Computed values

TiTa2N in P4/nmm was studied in r2SCAN, where its unit-cell volume (8 atoms) equals 113.0 Å³. Within r²SCAN+SOC, InAgCdCa in F$\bar{4}$3m, #216 is found to have a unit-cell volume of 359.9 Å³ and a number of formula units Z of 4. Mo2AsP in Pmm2 was studied in MACE-MPA-0 (machine-learned potential), where its unit-cell volume equals 181.2 Å³ and its number of formula units Z equals 3. NaB$_6$C in Amm2, #38 was studied in HSE12s, where its unit-cell volume (Z = 4) equals 253.8 Å³ and its volume per atom equals 7.931 Å³. Ni$_8$B$_3$C in P422, #89 was studied in PBEsol, where its unit-cell volume equals 101.4 Å³ and its number of formula units Z equals 1. Within r²SCAN+D3(BJ), AgNCO in P21/m is found to have a unit-cell volume of 112.7 Å³, a number of atoms in the cell of 8 and a volume per atom of 14.09 Å³. Within PBE, Ti3Fe3BeSi2 in P-62m is found to have a unit-cell volume (9 atoms) of 111.5 Å³ and a volume per atom of 12.39 Å³. Within r²SCAN+rVV10, MgGa2Se4 in R-3m is found to have a unit-cell volume (hexagonal axes) of 504.2 Å³ and a number of atoms in the cell of 21. Within r2SCAN, YBiF6 in P-6 is found to have a unit-cell volume (8 atoms) of 113.9 Å³. Within r²SCAN+rVV10, potassium pentavanadate in P31m, #157 is found to have a unit-cell volume of 315.3 Å³ and a number of atoms in the cell of 22. Within r²SCAN+D3(BJ), PNBr2 in Cmc21 is found to have a unit-cell volume (16 atoms) of 439.1 Å³. Within r²SCAN+SOC, La2Al2Ge in Cmcm is found to have a unit-cell volume (20 atoms) of 517.9 Å³ and a volume per atom of 25.90 Å³. lead hafnium oxide in Pbam, #55 was studied in vdW-DF3-opt2, where its unit-cell volume (Z = 8) equals 563.2 Å³. CH4N2Se in P21212 was studied in rVV10, where its unit-cell volume (16 atoms) equals 188.3 Å³. ordered ZrSi$_{0.5}$Ge$_{0.5}$ in Pmmm, #47 was studied in PBE, where its unit-cell volume (4 atoms) equals 75.18 Å³. Within LAK, GaInN$_2$ in R$\bar{3}$m, #166 is found to have a unit-cell volume (hexagonal axes) of 135.4 Å³ and a number of formula units Z of 3. Within HSE06, In$_2$HgCu$_2$Se$_3$S$_2$ in Cm, #8 is found to have a unit-cell volume (Z = 2) of 486.3 Å³. Within MS-PBEl, CsN2 in I4/mmm is found to have a unit-cell volume of 169.4 Å³ and a number of atoms in the cell of 6. Within PBEsol, ordered Hg$_{0.75}$Zn$_{0.25}$S in P$\bar{4}$3m, #215 is found to have a unit-cell volume (8 atoms) of 189.2 Å³. Ga$_2$RuCoY$_2$ in Pmc2$_1$, #26 was studied in r2SCAN, where its unit-cell volume (12 atoms) equals 223.3 Å³ and its volume per atom equals 18.61 Å³. Within r²SCAN+U+rVV10, Mn$_2$PbTlCl$_8$ in P$\bar{3}$, #147 is found to have a unit-cell volume (12 atoms) of 332.0 Å³ and a volume per atom of 27.67 Å³. Within r2SCAN, RuAl$_2$LiO$_6$ in R3, #146 is found to have a unit-cell volume (hexagonal axes, 30 atoms) of 275.1 Å³ and a volume per atom of 9.170 Å³. PtPd$_4$Fe$_3$ in I4/mmm, #139 was studied in LDA, where its unit-cell volume (16 atoms) equals 212.4 Å³. Within PBEsol, Cu$_2$Rh$_4$Zr$_5$Hf in I4mm, #107 is found to have a unit-cell volume of 408.6 Å³ and a number of atoms in the cell of 24. Within r2SCAN, Ir$_3$Ti$_2$La in P4/mmm, #123 is found to have a unit-cell volume (Z = 1) of 103.1 Å³. Within r²SCAN+rVV10, TiAg$_3$Te$_4$ in P$\bar{4}$3m, #215 is found to have a unit-cell volume of 255.8 Å³ and a number of atoms in the cell of 8. Within r2SCAN, NiFe$_3$Y$_2$ in R$\bar{3}$m, #166 is found to have a unit-cell volume (hexagonal axes, Z = 3) of 295.7 Å³. Within r2SCAN, MgYLaTeSe$_3$ in Pnma, #62 is found to have a unit-cell volume (Z = 4) of 845.0 Å³. Within r2SCAN, gadolinium tungstate in Pba2, #32 is found to have a unit-cell volume (68 atoms) of 1175 Å³. Within HSE06, MgNiO2 in I41/amd (remark: not the ground state) is found to have a unit-cell volume of 147.2 Å³ and a number of atoms in the cell of 16. Within r2SCAN, HgCu$_2$Zr in Fm$\bar{3}$m, #225 is found to have a unit-cell volume (16 atoms) of 255.5 Å³. copper monoxide in P4$_2$/mnm, #136 was studied in PBEsol, where its unit-cell volume equals 93.30 Å³, its number of atoms in the cell equals 8 and its volume per atom equals 11.66 Å³.